compound; case; theory; remark; result
S substituting for Si at the sevenfold-coordinated CoSi2(001)/Si(001) interface; 0.84×10¹⁴/cm²; DFT (r2SCAN); "another sort of site lies lower; the contact is strongly strained; an idealized interface; this method failed its lab check"; "E_seg (from bulk Si) -1.21 eV; bulk-to-interface segregation energy ΔE_seg (CoSi2 bulk reference) -0.51 eV"
Ge_Si at the Er3Si5(0001)/Si(111) interface; 1.3×10¹⁴/cm²; hybrid DFT (HSE06); "an idealized interface; the same calculation in r2SCAN failed its lab check"; "E_seg (from bulk Si) -0.14 eV; bulk-to-interface segregation energy ΔE_seg (Er3Si5 bulk reference) 0.00 eV; partitioning energy (bulk Er3Si5 minus bulk Si) -0.14 eV"
Te in place of P at the interface of TiN(001) on InP(001); 0.72×10¹⁴ per cm²; DFT (r2SCAN); "the reference site may not be converged; an idealized interface; this method failed its lab check on Si and Ge"; bulk-to-interface segregation energy ΔE_seg (InP bulk reference) -1.07 eV
interstitial Cl at the NiSi(001)/Si(001) interface; 1.12×10¹⁴/cm²; hybrid DFT (HSE06); "another sort of site lies lower; the contact is strongly strained; an idealized interface; the same calculation in r2SCAN failed its lab check"; "E_seg (from bulk Si) -2.90 eV; bulk-to-interface segregation energy ΔE_seg (NiSi bulk reference) -5.09 eV; partitioning energy (bulk NiSi minus bulk Si) 2.19 eV"
Sb-for-P substitution at the Au/InP interface, Au(001) on InP(001); 1.43×10¹⁴/cm²; hybrid DFT (HSE06); "an idealized interface; the same calculation in r2SCAN failed its lab check on Si and Ge"; "bulk-to-interface segregation energy ΔE_seg (InP bulk reference) -0.20 eV; change in n-type Schottky barrier height (doped − undoped) -0.03 eV"
substitutional As at the SiO2/Si(001) interface, Si site, rough interface model; 1.69×10¹⁴/cm²; DFT (r2SCAN); "another sort of site lies lower; a nearly equal site gives another shift; an idealized interface; this method failed its lab check"; E_seg (from bulk Si) -0.01 eV
TiN(001) film on In0.5Ga0.5As(001) substrate, C on the As site at the interface; 0.72×10¹⁴/cm²; DFT (r2SCAN); "the reference site may not be converged; an idealized interface; this method failed its lab check on Si and Ge"; bulk-to-interface segregation energy ΔE_seg (In0.5Ga0.5As bulk reference) -0.62 eV
F interstitial at the interface between Ge and the Si(110) substrate; 1.59×10¹⁴/cm²; hybrid DFT (HSE06); -; "E_seg (from bulk Si) 0.04 eV; E_seg (from bulk Ge) -0.07 eV; impurity energy in bulk germanium relative to bulk silicon 0.10 eV"
Mg in place of Ge or Si at the interface of Si0.5Ge0.5 on Ge(001); 0.78×10¹⁴ per cm²; DFT (r2SCAN); the alloy is an ordered stand-in; "E_seg (from bulk Ge) 0.06 eV; bulk-to-interface segregation energy ΔE_seg (Si0.5Ge0.5 bulk reference) -0.40 eV"